Calculated properties

Compound & Symmetry & Method & Remark & Result \\
\hline
ScInS$_3$ & R3c, No. 161 & r2SCAN+rVV10 & - & cell volume (hexagonal axes, 30 atoms) 647.4 Å³ \\
PbSiSe3 & P21/c & r2SCAN+rVV10 & - & conventional cell volume 558.2 Å³; number of formula units Z 4; volume per atom 27.91 Å³ \\
HfTa$_2$Ge$_2$Si$_4$ & C222, No. 21 & MACE-MPA-0 (machine-learned potential) & - & cell volume 279.1 Å³; number of formula units Z 2; volume per atom 15.51 Å³ \\
ZnSc$_5$Nb$_6$O$_{24}$ & P1, No. 1 & r2SCAN & - & unit-cell volume 417.2 Å³; number of formula units Z 1 \\
PdAgF$_4$ & C2/m, No. 12 & PBEsol & - & unit-cell volume (Z = 2) 173.3 Å³; volume per atom 14.44 Å³ \\
VCu$_7$ & Fm$\bar{3}$m, No. 225 & r2SCAN+rVV10 & - & conventional cell volume (Z = 4) 379.6 Å³ \\
Zn5S3Te2 & I-4m2 & PBEsol & - & unit cell volume (20 atoms) 448.7 Å³ \\
GaScBN$_3$ & P3m1, No. 156 & SevenNet-l3i5 (machine-learned potential) & - & unit cell volume (Z = 2) 129.9 Å³ \\
LiHfIrSn & F$\bar{4}$3m, No. 216 & r2SCAN+D3(BJ) & - & volume of the conventional unit cell (16 atoms) 261.4 Å³; volume per atom 16.34 Å³ \\
MoW$_3$Co$_8$ & P$\bar{4}$m2, No. 115 & r2SCAN & - & cell volume V 147.7 Å³; number of formula units Z 1 \\
Cu$_2$HgSiSe$_4$ & I$\bar{4}$2m, No. 121 & r2SCAN+rVV10 & - & cell volume (Z = 2) 354.9 Å³; volume per atom 22.18 Å³ \\
InGa$_2$ & I4/mmm, No. 139 & MACE-MPA-0 (machine-learned potential) & doubtful: it relaxed to a cell whose proportions differ from the given one's by over 8% & cell volume (6 atoms) 130.7 Å³ \\
AlCuSSe & C2/m, No. 12 & r2SCAN & - & cell volume 291.2 Å³; number of atoms in the cell 16 \\
Li$_5$OsO$_6$ & C2/m, No. 12 & r2SCAN & - & unit cell volume 204.5 Å³; number of formula units Z 2; volume per atom 8.520 Å³ \\
PdZn$_3$ & P$\bar{6}$m2, No. 187 & LDA & - & cell volume V 53.46 Å³; number of atoms in the cell 4 \\
epsilon-FeSi & P2$_1$3, No. 198 & PET-MAD-S 1.6+D3(BJ) (machine-learned potential) & - & cell volume V 84.37 Å³; number of formula units Z 4 \\
ZnAl2Te4 & I-4 & r2SCAN+rVV10 & - & unit cell volume (Z = 2) 427.3 Å³ \\
GdOs$_2$Si$_2$ & I4/mmm, No. 139 & PBEsol & - & cell volume V 165.8 Å³; number of formula units Z 2 \\
Na3Li5CrO6 & P63cm & PBE+U & - & conventional cell volume (Z = 2) 363.6 Å³ \\
TaAlRu$_3$ & Cmcm, No. 63 & r2SCAN & - & unit-cell volume (Z = 4) 288.8 Å³ \\
AlV2O4 & Fd-3m & PBE & - & unit-cell volume (56 atoms) 567.8 Å³; volume per atom 10.14 Å³ \\
Li$_2$VSe$_2$ & P$\bar{4}$m2, No. 115 & PBE & - & cell volume (5 atoms) 107.3 Å³ \\
BaCd$_2$(AsO$_4$)$_2$ & R$\bar{3}$, No. 148 & r2SCAN & - & unit cell volume (hexagonal axes) 548.0 Å³; number of formula units Z 3 \\
ZrSnB$_2$ & P3m1, No. 156 & r2SCAN & - & unit cell volume (16 atoms) 233.1 Å³ \\
Ta$_3$NbCo$_4$Si$_4$ & P$\bar{4}$3m, No. 215 & HSE06 & - & unit cell volume 172.9 Å³; number of atoms in the cell 12; volume per atom 14.41 Å³ \\
Hf$_3$ZrO$_8$ & P1, No. 1 & SevenNet-l3i5+D3(BJ) (machine-learned potential) & - & volume of the unit cell 139.3 Å³; number of formula units Z 1; volume per atom 11.61 Å³ \\
HfO$_2$ & P4$_2$/nmc, No. 137 & r2SCAN & - & cell volume 65.50 Å³; number of formula units Z 2 \\
ScVSi & Pnma, No. 62 & r2SCAN & - & unit-cell volume (Z = 4) 203.2 Å³ \\
Rb2Na2Cu2SbP & Pm & MACE-MPA-0 (machine-learned potential) & doubtful & unit cell volume (8 atoms) 215.7 Å³ \\
Hg$_7$Cd$_{16}$OsSe$_{16}$S$_8$ & P1, No. 1 & r2SCAN & - & cell volume 1324 Å³; number of formula units Z 1; volume per atom 27.58 Å³ \\
LaN & I$\bar{4}$3m, No. 217 & SevenNet-0 (machine-learned potential) & - & unit cell volume (Z = 8) 447.8 Å³ \\
SmBi$_2$O$_4$Br & P4/mmm, No. 123 & r2SCAN & - & volume of the conventional unit cell 142.7 Å³; number of formula units Z 1 \\